{"formula": "Ba₂CoS₃", "sg": "Pnma, orthorhombic", "xc": "r²SCAN", "net moment per formula unit [μB]": 0.00}
{"formula": "LuPu₂O₄", "sg": "Fd-3m, cubic", "xc": "r²SCAN+U", "magnetic moment [μB/formula unit]": 11.00}
{"formula": "Pd₃B₂", "sg": "P6₃/mmc, hexagonal", "xc": "r²SCAN", "net moment per formula unit [μB]": 0.00}
{"formula": "Ni₃CoO₆", "sg": "Ia-3, cubic", "xc": "r²SCAN", "magnetic moment per formula unit [μB]": 3.0}
{"formula": "Hf₄Zr₄Ir₄CoNi₃", "sg": "P-43m, cubic", "xc": "HSE12s", "remark": "another spin order may be lower", "magnetic moment per formula unit [μB]": 0.99}
{"formula": "Cs₂HgUCl₆", "sg": "P2₁/m, monoclinic", "xc": "r²SCAN+rVV10", "total magnetic moment per formula unit [μB]": 2.0}
{"formula": "Cu₂CdSn₃S₈", "sg": "R-3m, rhombohedral", "xc": "r²SCAN", "total magnetic moment per formula unit [μB]": 0.00}
{"formula": "Ag₈Mn₇ThF₄₈", "sg": "P-1, triclinic", "xc": "r²SCAN+U", "magnetic moment [μB/formula unit]": 13.00}
{"formula": "LiAgS", "sg": "F-43m, cubic", "xc": "HSE", "magnetic moment [μB/formula unit]": 0.00}
{"formula": "Ag₃TcCl₈", "sg": "C222, orthorhombic", "xc": "r²SCAN+rVV10", "net magnetic moment [μB per formula unit]": 2.5}
{"formula": "Ta8CuSe2", "sg": "P-4m2", "xc": "r²SCAN", "magnetic moment [μB/formula unit]": 0.00}
{"formula": "NaAs", "sg": "P212121", "xc": "HSEsol", "total moment μ_tot [μB per formula unit]": 0.00}
{"formula": "Th₃IrH₄O₄", "sg": "Amm2, orthorhombic", "xc": "r²SCAN+rVV10", "total spin moment per formula unit [μB]": 0.00}
{"formula": "MgHg4Te5", "sg": "I-4m2", "xc": "r²SCAN+rVV10", "magnetic moment [μB per formula unit]": 0.00}
{"formula": "HfIrCoGa", "sg": "F-43m", "xc": "r²SCAN", "remark": "other calculations of this phase find no net moment", "magnetic moment [μB per formula unit]": 1.01}
{"formula": "VTaO₄", "sg": "I4₁md, tetragonal", "xc": "GGA-PBEsol", "magnetic moment [μB/formula unit]": 2.00}
{"formula": "As₂SeS₂", "sg": "Pmn2₁, orthorhombic", "xc": "r²SCAN+rVV10", "net magnetic moment [μB per formula unit]": 0.00}
{"formula": "ε-Cu₃Sn", "sg": "Pmmn, orthorhombic", "xc": "r²SCAN", "total magnetic moment per formula unit [μB]": 0.00}
{"formula": "YIrGe", "sg": "Pnma, orthorhombic", "xc": "r²SCAN", "net magnetic moment [μB/formula unit]": 0.00}
{"formula": "Eu₂YbN₂", "sg": "P-3m1, trigonal", "xc": "r²SCAN+rVV10", "total spin moment [μB/formula unit]": 13.77}
{"formula": "LuFeSi", "sg": "Cmcm", "xc": "GGA-PBEsol", "remark": "another spin order may be lower", "magnetic moment per formula unit [μB]": 0.77}
{"formula": "Li₂Mn₃Si₂O₈", "sg": "P1, triclinic", "xc": "GGA-PBE", "total spin moment per formula unit [μB]": 5.00}
{"formula": "Cs2CuSbCl6", "sg": "Fm-3m", "xc": "r²SCAN+rVV10", "total magnetic moment [μB per formula unit]": 0.00}
{"formula": "AgIn₃Te₅", "sg": "R3, rhombohedral", "xc": "r²SCAN+rVV10", "net magnetic moment [μB/formula unit]": 0.00}